Simulation summary

## Zr2Ti5Co2Zn in P4/mbm
DFT (r2SCAN) results
Zn 3d orbital occupancy per atom: 9.9
band center ε_3d − EF of occupied Zn states: -7.21 eV

## HfCuIn in Cmcm
DFT (r2SCAN) results
Hf 5d orbital occupancy per atom: 3.2
band center ε_5d − EF of occupied Hf states: -2.35 eV
Cu 3d orbital occupancy per atom: 9.7
band center ε_3d − EF of occupied Cu states: -3.84 eV
In 5s orbital occupancy per atom: 1.1
band center ε_5s − EF of occupied In states: -6.75 eV

## lanthanum cobalt gallium nitride LaCoGaN in P4/nmm, no. 129
DFT (r2SCAN) results
Ga 4s orbital occupancy per atom: 1.1
band center ε_4s − EF of occupied Ga states: -6.86 eV
Ga 4p orbital occupancy per atom: 2.2
band center ε_4p − EF of occupied Ga states: -3.32 eV
N 2p orbital occupancy per atom: 4.0
band center ε_2p − EF of occupied N states: -3.53 eV

## yttrium silver germanide YAg2Ge2 in I4/mmm, no. 139
DFT (r2SCAN) results
Ge 4p orbital occupancy per atom: 3.2
band center ε_4p − EF of occupied Ge states: -3.52 eV

## cobalt palladium phosphide CoPd5P in P4/mmm, no. 123
DFT (r2SCAN) results
Co 3d orbital occupancy per atom: 7.4
band center ε_3d − EF of occupied Co states: -3.11 eV
Pd 4d orbital occupancy per atom: 9.3
band center ε_4d − EF of occupied Pd states: -3.11 eV
P 3p orbital occupancy per atom: 3.4
band center ε_3p − EF of occupied P states: -5.41 eV

## barium cobalt tin oxide Ba3CoSn2O9 in P-3m1, no. 164
r²SCAN+U results
Ba 5p orbital occupancy per atom: 5.9
DOS-weighted average of E − E_VBM over occupied Ba 5p states: -10.26 eV
Co 3d orbital occupancy per atom: 6.6
DOS-weighted average of E − E_VBM over occupied Co 3d states: -5.80 eV
Sn 5s orbital occupancy per atom: 0.6
DOS-weighted average of E − E_VBM over occupied Sn 5s states: -6.78 eV

## Li3Lu(BO3)2 in P2_1/c, no. 14
DFT (r2SCAN) results
O 2p orbital occupancy per atom: 5.0
DOS-weighted average of E − E_VBM over occupied O 2p states: -2.63 eV

## CsCoCrF6 in C2/m
r²SCAN+U results
F 2p orbital occupancy per atom: 5.7
DOS-weighted average of E − E_VBM over occupied F 2p states: -4.35 eV

## K2Al2O(PO4)2 in P-1, no. 2
DFT (r2SCAN) results
O 2p orbital occupancy per atom: 5.1
DOS-weighted average of E − E_VBM over occupied O 2p states: -2.57 eV

## BaEuZn2O2Se2 in P3m1, no. 156
DFT (r2SCAN) results
Ba 5p orbital occupancy per atom: 5.8
band center ε_5p − EF of occupied Ba states: -14.05 eV
Eu 5d orbital occupancy per atom: 1.0
band center ε_5d − EF of occupied Eu states: -5.10 eV
Eu 4f orbital occupancy per atom: 6.9
band center ε_4f − EF of occupied Eu states: -0.23 eV

## Ba-Ir-Zn-In compound BaIrZn2In in P4/mmm, no. 123
DFT (r2SCAN) results
Ba 5p orbital occupancy per atom: 6.0
band center ε_5p − EF of occupied Ba states: -14.43 eV
Ir 5d orbital occupancy per atom: 8.4
band center ε_5d − EF of occupied Ir states: -2.79 eV
Zn 3d orbital occupancy per atom: 10
band center ε_3d − EF of occupied Zn states: -7.10 eV

## Mn9Au31 in P4/m
DFT (r2SCAN) results
Mn 3d orbital occupancy per atom: 5.4
band center ε_3d − EF of occupied Mn states: -3.52 eV
Au 5d orbital occupancy per atom: 9.7
band center ε_5d − EF of occupied Au states: -4.68 eV

## titanium tin nitride Ti6Sn2N in Fm-3m, no. 225
DFT (r2SCAN) results
N 2p orbital occupancy per atom: 4.2
band center ε_2p − EF of occupied N states: -5.33 eV

## thorium tin iodide ThSnI6 in P-31c, no. 163
r²SCAN+rVV10 results
Th 6d orbital occupancy per atom: 2.3
Th 5f orbital occupancy per atom: 0.6
DOS-weighted average of E − E_VBM over occupied Th 5f states: -1.48 eV
Sn 5s orbital occupancy per atom: 1.9
DOS-weighted average of E − E_VBM over occupied Sn 5s states: -5.61 eV
Sn 5p orbital occupancy per atom: 1.6

## C10H8N4O14SYb2 in C2/c, no. 15
r²SCAN+rVV10 results
O 2p orbital occupancy per atom: 4.8
DOS-weighted average of E − E_VBM over occupied O 2p states: -3.26 eV
N 2p orbital occupancy per atom: 3.6
DOS-weighted average of E − E_VBM over occupied N 2p states: -4.85 eV
H 1s orbital occupancy per atom: 0.5
DOS-weighted average of E − E_VBM over occupied H 1s states: -7.06 eV

## Mg5Te4Se in P3m1, no. 156
r²SCAN+rVV10 results
Te 5s orbital occupancy per atom: 1.9
DOS-weighted average of E − E_VBM over occupied Te 5s states: -10.06 eV
Te 5p orbital occupancy per atom: 5.4
DOS-weighted average of E − E_VBM over occupied Te 5p states: -1.56 eV
Se 4p orbital occupancy per atom: 5.4
DOS-weighted average of E − E_VBM over occupied Se 4p states: -2.14 eV